| compound | symmetry | method | remark | intrinsic thermopower at room temperature with a scattering rate proportional to the density of states [uV/K] | intrinsic thermopower at 600 K with a scattering rate proportional to the density of states [uV/K] | intrinsic thermopower at 900 K with a scattering rate proportional to the density of states [uV/K] |
|---|---|---|---|---|---|---|
| tantalum nickel telluride TaNiTe$_{5}$ | Cmcm | HSE06 + spin-orbit coupling | - | 0 | 4 | 2 |
| mercury cadmium zinc selenide Hg$_{2}$Cd$_{2}$ZnSe$_{5}$ | I-4m2 | r2SCAN + spin-orbit coupling | The undoped crystal's own electrons and holes change the coefficient by 10 μV/K or more up to 10¹⁹ per cm³ at 600 K and up to 10²⁰ at 900 K, and the second set's often at heavier doping and lower temperature too. Those values, of which some even have their sign reversed, hang on the gap, and on giving electrons and holes the same relaxation time. r2SCAN usually makes a gap too narrow. HSE06 gives these bands a gap of 0.68 eV | -365 | -167 | -111 |
| Ag2CdGeTe2Se2 | Fmm2 | r2SCAN + spin-orbit coupling | The undoped crystal's own electrons and holes change the coefficient by 10 μV/K or more up to 10¹⁹ per cm³ at 300 K, up to 10²⁰ at 600 K and up to 10²⁰ at 900 K, and the second set's often at heavier doping and lower temperature too. Those values, of which some even have their sign reversed, hang on the gap, and on giving electrons and holes the same relaxation time. r2SCAN usually makes a gap too narrow. HSE06 gives these bands a gap of 0.41 eV | -82 | -46 | -28 |